When KPb₃Pd₅ [P4/mmm] is calculated with DFT-r2SCAN, the unit-cell volume (9 atoms) is 201.7 Å³.
When B₆Hf₂Ti [P6₃/mmc] is calculated with DFT-r2SCAN, the volume of the unit cell (Z = 2) is 170.5 Å³ and the volume per atom is 9.470 Å³.
When InAlN2 [Pna21] is calculated with DFT-r2SCAN, the cell volume is 203.7 Å³ and the number of formula units Z is 4.
We ran r2SCAN+U on CoF₆Fe [Imma] and found that its cell volume V is 539.2 Å³, its number of formula units Z is 4 and its volume per atom is 16.85 Å³.
We ran DFT-PBEsol on Tl3CdBi [P21/m] and found that its unit cell volume (Z = 2) is 279.6 Å³.
When BaBe3Se4 [C2/m] is calculated with r2SCAN+rVV10, the cell volume V (Z = 4) is 705.9 Å³ and the volume per atom is 22.06 Å³.
When Cs₂FI₃V [Immm] is calculated with DFT-PBEsol, the cell volume (Z = 2) is 488.2 Å³.
When CuGa₃Sc₂ [Pmm2] is calculated with DFT-r2SCAN, the cell volume V (Z = 1) is 102.0 Å³ and the volume per atom is 17.00 Å³.
When CoNi₄Si₁₀ [R3̄m] is calculated with GFN1-xTB (tight binding), the cell volume V (hexagonal axes) is 658.7 Å³, the number of formula units Z is 3 and the volume per atom is 14.64 Å³.
When TaWTe4 [Pmn21] is calculated with r2SCAN+rVV10, the unit-cell volume (Z = 2) is 313.2 Å³ and the volume per atom is 26.10 Å³.
When Ag₃Cu₂Sc₃ [P6̄2m] is calculated with DFT (LDA), the unit cell volume (8 atoms) is 133.7 Å³ and the volume per atom is 16.71 Å³.
We ran DFT-r2SCAN on TiAs (titanium arsenide) [P6₃/mmc] and found that its unit cell volume (Z = 4) is 138.2 Å³.
When GeSiTi₂ [Pmmm] is calculated with DFT (LDA), the volume of the conventional unit cell is 57.70 Å³ and the number of formula units Z is 1.
We ran RPBE on L12 HfRh₃ and found that its conventional cell volume (Z = 1) is 62.96 Å³.
We ran MACE-MPA-0 (machine-learned potential) on CdIn₂Se₂Te₂ [C2] and found that its cell volume V (14 atoms) is 476.3 Å³.
When NiTiZr₂ [P4mm] is calculated with MACE-MPA-0 (machine-learned potential), the unit cell volume is 72.81 Å³, the number of atoms in the cell is 4 and the volume per atom is 18.20 Å³.